Computed values

L21 AlCo₂Ti
functional: DFT (LDA)
total spin moment per formula unit: 0.57 μB

Ti9Si5Te2 (P21/c)
functional: DFT-PBEsol
total spin moment per formula unit: 0.00 μB

Na₂Sr₂O₆ (#199)
functional: DFT-r2SCAN
total spin moment per formula unit: 0.00 μB

Ta₄Sc₂O₂Se₁₁ (#2)
functional: r²SCAN+rVV10
total spin moment per formula unit: 0.00 μB

Pt₅EuH₃ (#183)
functional: DFT-r2SCAN
remark: the magnetic order is undecided
total spin moment per formula unit: 0.00 μB

Pd₆B (#5)
functional: DFT-r2SCAN
remark: the magnetic order is undecided
total spin moment per formula unit: 0.38 μB

ZnKAs (#129)
functional: DFT-PBE
total spin moment per formula unit: 0.00 μB

NiIrBa₂ (#160)
functional: vdW-DF2
total spin moment per formula unit: 0.00 μB

CrPb₁₅S₃₂ (#79)
functional: DFT-HSE06
remark: the magnetic order is undecided
total spin moment per formula unit: 4.00 μB

VTlCl₃ (#194)
functional: r²SCAN+U+rVV10
total spin moment per formula unit: 0.00 μB

barium monoferrite (BaFe₂O₄) (#36)
functional: r²SCAN+U
total spin moment per formula unit: 0.00 μB

Zn₄Be₇Cu (#164)
functional: DFT-r2SCAN
total spin moment per formula unit: 0.00 μB

Pd2Hg (Cmmm)
functional: r²SCAN+rVV10
total spin moment per formula unit: 0.00 μB

Co₇Ge (#25)
functional: DFT-r2SCAN
total spin moment per formula unit: 11.94 μB

CsLa2CuSe4 (Cmcm)
functional: r²SCAN+rVV10
total spin moment per formula unit: 0.00 μB

FeGa2O4 (Imma)
functional: r²SCAN+U
total spin moment per formula unit: 0.00 μB

AlCu₄Li (#216)
functional: DFT-PBEsol
total spin moment per formula unit: 0.00 μB

C₁₀H₂₆Cu₃N₄O₂₀ (#2)
functional: r²SCAN+U+rVV10
total spin moment per formula unit: 1.00 μB

BiAu₃Pd₄ (#139)
functional: r²SCAN+rVV10
total spin moment per formula unit: 0.00 μB

AlMn₄SiO₈ (#2)
functional: DFT-r2SCAN
remark: another spin order may be lower
total spin moment per formula unit: 0.99 μB

cesium difluorophosphate (CsPO₂F₂) (#62)
functional: DFT-r2SCAN
total spin moment per formula unit: 0.00 μB

NaLaMn2F8 (I422)
functional: PBE+U
total spin moment per formula unit: 0.00 μB

HfNiO₃ (#161)
functional: DFT-PBEsol
total spin moment per formula unit: 0.00 μB

MoNb₂AsTe₃ (#11)
functional: r²SCAN+rVV10
total spin moment per formula unit: 0.00 μB